First-principles data

[Boltzmann equation in PET-MAD, on a structure that the potential relaxed and DFT didn't] CdBeSe2 (I-42d), temperature: 300: relative coherence contribution to the lattice thermal conductivity at 300 K (BTE, machine-learned potential) = 1.57 %, fraction of the scattering of heat-carrying phonons arising from four-phonon (4ph) processes at 300 K in a Boltzmann transport calculation with a machine learning interatomic potential (MLIP) = 9.6 %, Λ50 at 300 K (phonon BTE, MLIP) = 171.7 nm, a-axis lattice thermal conductivity at 300 K (BTE, machine-learned potential) = 8.11 W/(m K), κL along b at 300 K (BTE, MLIP) = 8.11 W/(m K), κL,c(300 K) from MLIP + phonon BTE = 6.63 W/(m K)
[r2SCAN with HSE06 band edges] CdZnGe2P4 (I-4), Va_Ge, Wyckoff position 2d (0, 0.5, 0.75), growth conditions most favorable for the defect: formation energy (charge +2, Fermi level at VBM) = 1.18 eV, formation energy (charge +1, Fermi level at VBM) = 1.48 eV, formation energy (charge 0, Fermi level at VBM) = 1.72 eV, formation energy (charge -1, Fermi level at VBM) = 3.36 eV, formation energy (charge -2, Fermi level at VBM) = 4.95 eV, formation energy (charge -4, Fermi level at VBM) = 8.56 eV
[AM05] Y3In2Al (P4/mmm): computed electronic band gap = 0.00 eV
[r2SCAN] Ti2TaPt3 (Imma): magnetization = 0.14 T, spin polarization at the Fermi level = 9 %
[r2SCAN+rVV10 shifted to the HSE06 gap] C18H28F6O6Zn (P-1): index of refraction at 38° to the a-axis for a wavelength of 589 nm = 1.50, index of refraction at 589 nm for light polarized 19° from the c-axis = 1.59, principal refractive index at 589 nm (47° from b) = 1.71
[HSE06+SOC] CuScSb2S5 (Cmc21), electrons: S (300 K, doping 1e+18 cm⁻³) = -381 uV/K, S (300 K, doping 1e+19 cm⁻³) = -193 uV/K, S (300 K, doping 1e+20 cm⁻³) = -64 uV/K, S (300 K, doping 1e+21 cm⁻³) = -33 uV/K
[r2SCAN] Pd7In3 (C2/m): lightness (L*) = 83, color coordinate a* = 0.00, b* (CIELAB color) = 6, chroma C* = 6
[r2SCAN] amorphous La52Al21Lu16Sc11 oxide (remark: a learned potential made the glass): dielectric constant κ (static) = 20.340